Computed values

| compound | symmetry | case | functional | surface IP [eV] |
|---|---|---|---|---|
| Sr$_2$CuO$_3$ (0 0 1) | Immm, orthorhombic | terminated by O over Sr, from the bulk band edges | HSE06 | 3.82 |
| LiSi$_2$B (1 0 1) | P4$_2$/nmc, tetragonal | terminated by Li over 2 Si, from the bulk band edges | r2SCAN | 3.96 |
| Cs$_2$In$_2$As$_2$O (0 1 0) | C2/m, monoclinic | 8.7-Å-thick slab | HSE06 | 4.11 |
| LaZnO$_2$F (1 2 1) | Pnma, orthorhombic | - | r2SCAN | 5.22 |
| Al$_4$SiO$_8$ (2 0 -1) | C2/m, monoclinic | terminated by O over Al, from the bulk band edges | r2SCAN | 9.48 |
| ZnCN$_2$ (1 0 0) | I-42d, tetragonal | terminated by Zn over CN$_2$, from the bulk band edges | r2SCAN | 6.19 |
| FrZnAs (11-20) | P-6m2, hexagonal | 4.2-Å-thick slab | HSE06 | 3.14 |
| Cs$_3$CoBr$_5$ (1 1 0) | I4/mcm, tetragonal | terminated by Cs over 2 Br, from the bulk band edges | r²SCAN+U+rVV10 | 5.84 |